YInSe3 [R3m]
functional: optB86b-vdW
unit cell volume (hexagonal axes, Z = 3): 429.6 Å³
volume per atom: 28.64 Å³

Li3Pd4Te [Im-3m]
functional: r²SCAN+rVV10
unit cell volume (Z = 2): 233.6 Å³

AgInSb2 [P4_2/mmc]
functional: DFT-r2SCAN
unit cell volume: 282.2 Å³
number of formula units Z: 2

KSrIr4Si4 [P4/mmm]
functional: DFT-r2SCAN
unit cell volume: 189.1 Å³
number of formula units Z: 1

UHSeI [R3m]
functional: r²SCAN+rVV10
unit cell volume (hexagonal axes, 12 atoms): 286.3 Å³
volume per atom: 23.86 Å³

In5GaSb6 [Pm]
functional: DFT-PBE
unit cell volume (12 atoms): 423.6 Å³

CsZnAs [P4/nmm]
functional: DFT-HSE06
unit cell volume: 178.7 Å³
number of atoms in the cell: 6

AlB3N4 [P-6m2]
functional: DFT (LDA)
unit cell volume: 83.52 Å³
number of formula units Z: 1
volume per atom: 10.44 Å³

Hf3ZrN4 [C2/c]
functional: DFT-PBEsol
unit cell volume: 366.1 Å³
number of atoms in the cell: 32

Al4NPAs2 [R3m]
functional: PET-OMAD-S (machine-learned potential)
unit cell volume (hexagonal axes, Z = 3): 453.5 Å³
volume per atom: 18.89 Å³

MgRh2TiO6 [R3]
functional: r²SCAN+U
unit cell volume (hexagonal axes, Z = 3): 310.2 Å³
volume per atom: 10.34 Å³

BeP2O6 [I-42m]
functional: DFT-PBE
unit cell volume: 577.4 Å³
number of atoms in the cell: 36

TaSe2Cl2 [P-1]
functional: r²SCAN+rVV10
unit cell volume (10 atoms): 236.5 Å³

Mg6Hf9N16 [I-42m]
functional: DFT-HSE06
unit cell volume: 720.4 Å³
number of atoms in the cell: 62
volume per atom: 11.62 Å³

Sr4Mg2Bi3P [Cm]
functional: DFT-PBEsol
unit cell volume (20 atoms): 655.2 Å³

Sr2TlTaO6 [Fm-3m]
functional: DFT-r2SCAN
unit cell volume: 574.1 Å³
number of atoms in the cell: 40

CoNi4Pd [P4/mmm]
functional: DFT-r2SCAN
unit cell volume (6 atoms): 68.23 Å³

Zn2MnNbO6 [P1]
functional: r²SCAN+U
unit cell volume (10 atoms): 107.5 Å³
volume per atom: 10.75 Å³

Na2TiMoO6 [R-3]
functional: DFT-HSE06
unit cell volume (hexagonal axes, 60 atoms): 730.2 Å³

alpha-quartz SiO2 [P3_221]
functional: DFT-PBE
unit cell volume: 120.8 Å³
number of atoms in the cell: 9

TiPtAu [P4/nmm]
functional: DFT-PBEsol
unit cell volume: 95.09 Å³
number of atoms in the cell: 6

SnCu2Sb [P-6m2]
functional: PET-OMat-S (machine-learned potential)
unit cell volume (4 atoms): 77.93 Å³
volume per atom: 19.48 Å³

Ca2RhCu2 [Immm]
functional: DFT-r2SCAN
unit cell volume: 194.9 Å³
number of atoms in the cell: 10

Zr2Co3Ni [R-3m]
functional: DFT-r2SCAN
unit cell volume (hexagonal axes): 241.7 Å³
number of atoms in the cell: 18
volume per atom: 13.43 Å³

SbOF3 [P-1]
functional: r²SCAN+D4
unit cell volume: 278.2 Å³
number of formula units Z: 4

Cr7Si [Pm-3]
functional: DFT (LDA)
unit cell volume (Z = 1): 87.64 Å³
volume per atom: 10.96 Å³

ScNiSi3 [Cmmm]
functional: DFT-r2SCAN
unit cell volume: 301.6 Å³
number of formula units Z: 4
volume per atom: 15.08 Å³

NaHF2 [I-42d]
functional: DFT-PBE
unit cell volume: 541.1 Å³
number of formula units Z: 8

Cd2Hg2Se3Te [Pm]
functional: Stillinger-Weber (force field)
unit cell volume: 234.0 Å³
number of formula units Z: 1

Na3Ca3GaP4 [P63mc]
functional: DFT-r2SCAN
unit cell volume (22 atoms): 508.9 Å³

spinel CdIn2Se4 [Fd-3m]
functional: DFT-r2SCAN
unit cell volume: 1497 Å³
number of formula units Z: 8

beta-CuSCN [R3m]
functional: DFT-HSE06
unit cell volume (hexagonal axes): 215.4 Å³
number of atoms in the cell: 12